First-principles data

When tetragonal Ba2Zn4Sn3Bi (P-4m2, #115) is calculated with DFT (r2SCAN), the 11 component of the elastic stiffness tensor in Voigt notation is 73.6 GPa, the 12 component of the elastic stiffness tensor in Voigt notation is 39.6 GPa, the 13 component of the elastic stiffness tensor in Voigt notation is 33.5 GPa, the 33 component of the elastic stiffness tensor in Voigt notation is 81.7 GPa, the 44 component of the elastic stiffness tensor in Voigt notation is 33.9 GPa and the 66 component of the elastic stiffness tensor in Voigt notation is 27.5 GPa.
We ran DFT (r2SCAN) on Na2Ca2(CO3)3 (Amm2) and found that its 44 component of the elastic stiffness tensor in Voigt notation is 35.1 GPa, its 55 component of the elastic stiffness tensor in Voigt notation is 30.1 GPa and its 66 component of the elastic stiffness tensor in Voigt notation is 30.4 GPa.
When orthorhombic NiPdAuIn (Pmmm, #47) is calculated with DFT (r2SCAN), the 44 component of the elastic stiffness tensor in Voigt notation is 60.4 GPa, the 55 component of the elastic stiffness tensor in Voigt notation is 86.5 GPa and the 66 component of the elastic stiffness tensor in Voigt notation is 82.3 GPa.
We ran DFT (r2SCAN) on tetragonal MgPt6Ga (P4/mmm, #123) and found that its 11 component of the elastic stiffness tensor in Voigt notation is 301 GPa, its 12 component of the elastic stiffness tensor in Voigt notation is 183 GPa, its 13 component of the elastic stiffness tensor in Voigt notation is 182 GPa, its 33 component of the elastic stiffness tensor in Voigt notation is 306 GPa, its 44 component of the elastic stiffness tensor in Voigt notation is 107 GPa and its 66 component of the elastic stiffness tensor in Voigt notation is 109 GPa.
When C4H6O6 (P21) is calculated with r2SCAN+rVV10, the 46 component of the elastic stiffness tensor in Voigt notation is -0.1 GPa.
When TiCoP (Pnma) is calculated with DFT (r2SCAN), the 44 component of the elastic stiffness tensor in Voigt notation is 150 GPa, the 55 component of the elastic stiffness tensor in Voigt notation is 153 GPa and the 66 component of the elastic stiffness tensor in Voigt notation is 158 GPa.
When triclinic CrSi4P4 (P1, #1) is calculated with DFT (r2SCAN), the 24 component of the elastic stiffness tensor in Voigt notation is 25.3 GPa, the 25 component of the elastic stiffness tensor in Voigt notation is -14.9 GPa, the 26 component of the elastic stiffness tensor in Voigt notation is -7.1 GPa, the 34 component of the elastic stiffness tensor in Voigt notation is -9.5 GPa, the 35 component of the elastic stiffness tensor in Voigt notation is 16.1 GPa and the 36 component of the elastic stiffness tensor in Voigt notation is 4.9 GPa.
When monoclinic Sr2ZnBiAs (P2_1/m, #11) is calculated with r2SCAN+rVV10, the 11 component of the elastic stiffness tensor in Voigt notation is 50.4 GPa, the 12 component of the elastic stiffness tensor in Voigt notation is 19.7 GPa, the 13 component of the elastic stiffness tensor in Voigt notation is 20.9 GPa, the 22 component of the elastic stiffness tensor in Voigt notation is 91.0 GPa, the 23 component of the elastic stiffness tensor in Voigt notation is 21.0 GPa and the 33 component of the elastic stiffness tensor in Voigt notation is 53.5 GPa.
We ran DFT (r2SCAN) on LaScSn (I4/mmm) and found that its 11 component of the elastic stiffness tensor in Voigt notation is 98.2 GPa, its 12 component of the elastic stiffness tensor in Voigt notation is 41.2 GPa, its 13 component of the elastic stiffness tensor in Voigt notation is 33.0 GPa, its 33 component of the elastic stiffness tensor in Voigt notation is 121 GPa, its 44 component of the elastic stiffness tensor in Voigt notation is 30.9 GPa and its 66 component of the elastic stiffness tensor in Voigt notation is 58.0 GPa.
We ran r2SCAN+rVV10 on orthorhombic platinum diselenide (PtSe2) (Pbca, #61) and found that its 11 component of the elastic stiffness tensor in Voigt notation is 158 GPa, its 12 component of the elastic stiffness tensor in Voigt notation is 20.3 GPa, its 13 component of the elastic stiffness tensor in Voigt notation is 26.3 GPa, its 22 component of the elastic stiffness tensor in Voigt notation is 212 GPa, its 23 component of the elastic stiffness tensor in Voigt notation is 18.5 GPa and its 33 component of the elastic stiffness tensor in Voigt notation is 31.4 GPa.
When triclinic LuV2O6 (P-1, #2) is calculated with r2SCAN+U, the 44 component of the elastic stiffness tensor in Voigt notation is 80.0 GPa, the 55 component of the elastic stiffness tensor in Voigt notation is 67.2 GPa, the 66 component of the elastic stiffness tensor in Voigt notation is 81.6 GPa, the 14 component of the elastic stiffness tensor in Voigt notation is 13.7 GPa, the 15 component of the elastic stiffness tensor in Voigt notation is 3.1 GPa and the 16 component of the elastic stiffness tensor in Voigt notation is 5.2 GPa.
We ran DFT (r2SCAN) on rhombohedral Ta2VFe3 (R-3m, #166) and found that its 11 component of the elastic stiffness tensor in Voigt notation is 366 GPa, its 12 component of the elastic stiffness tensor in Voigt notation is 140 GPa, its 13 component of the elastic stiffness tensor in Voigt notation is 124 GPa, its 33 component of the elastic stiffness tensor in Voigt notation is 351 GPa, its 44 component of the elastic stiffness tensor in Voigt notation is 64.0 GPa and its 14 component of the elastic stiffness tensor in Voigt notation is 4.9 GPa.
We ran DFT (r2SCAN) on triclinic RuP2O7 (P-1, #2) and found that its 24 component of the elastic stiffness tensor in Voigt notation is 3.0 GPa, its 25 component of the elastic stiffness tensor in Voigt notation is 17.4 GPa, its 26 component of the elastic stiffness tensor in Voigt notation is -25.4 GPa, its 34 component of the elastic stiffness tensor in Voigt notation is 4.0 GPa, its 35 component of the elastic stiffness tensor in Voigt notation is -7.5 GPa and its 36 component of the elastic stiffness tensor in Voigt notation is -32.7 GPa.
When trigonal La3In2Sn (P-3m1, #164) is calculated with DFT (r2SCAN), the 11 component of the elastic stiffness tensor in Voigt notation is 81.3 GPa, the 12 component of the elastic stiffness tensor in Voigt notation is 46.2 GPa, the 13 component of the elastic stiffness tensor in Voigt notation is 31.2 GPa, the 33 component of the elastic stiffness tensor in Voigt notation is 86.5 GPa, the 44 component of the elastic stiffness tensor in Voigt notation is 14.3 GPa and the 14 component of the elastic stiffness tensor in Voigt notation is 14.1 GPa.
When La6PdAg5 (Cmmm) is calculated with DFT (r2SCAN), the 44 component of the elastic stiffness tensor in Voigt notation is 15.7 GPa, the 55 component of the elastic stiffness tensor in Voigt notation is 18.2 GPa and the 66 component of the elastic stiffness tensor in Voigt notation is 13.2 GPa.
We ran DFT (r2SCAN) on TiCoIn (P-62m) and found that its 11 component of the elastic stiffness tensor in Voigt notation is 183 GPa, its 12 component of the elastic stiffness tensor in Voigt notation is 147 GPa, its 13 component of the elastic stiffness tensor in Voigt notation is 84.4 GPa, its 33 component of the elastic stiffness tensor in Voigt notation is 189 GPa and its 44 component of the elastic stiffness tensor in Voigt notation is 72.3 GPa.